Simulation summary

RbTl3In4Se4 (Cm); HSE06; unit cell volume (Z = 2): 776.0 Å³
TiPdAu (I4mm); r2SCAN; unit cell volume (Z = 2): 95.76 Å³
K2HfCl4Br2 (I4/m); r²SCAN+D3(BJ)-ATM; unit cell volume: 521.5 Å³; number of formula units Z: 2; volume per atom: 28.97 Å³
Cs3Li3Sb2 (R-3m); PBEsol; unit cell volume (hexagonal axes): 915.3 Å³; number of atoms in the cell: 24
NiTi (P21/m); CHGNet 0.3.0 (machine-learned potential); unit cell volume (4 atoms): 54.23 Å³
TiNbCGe (R3m); PBEsol; unit cell volume (hexagonal axes, Z = 3): 164.4 Å³
ordered Mg0.25Zn0.75O (Pm-3m); PBEsol; unit cell volume (8 atoms): 76.99 Å³
HfAu5Al (P4/mmm); PBEsol; unit cell volume (Z = 1): 125.4 Å³